Compound & Space group & Theory & Result \\
\hline
Ra2AcBiO6 & #12 & r²SCAN & cell volume V 365.2 Å³; number of atoms in the cell 20 \\
Ti2HfVN4 & #160 & MACE-MPA-0 (machine-learned potential) & unit-cell volume (hexagonal axes) 238.3 Å³; number of formula units Z 3; volume per atom 9.931 Å³ \\